First-principles data

At the DFT (r2SCAN) level, Ag5Zn2Ga2 (space group P-1, #2) shows a heat of formation of 0.02 eV per atom.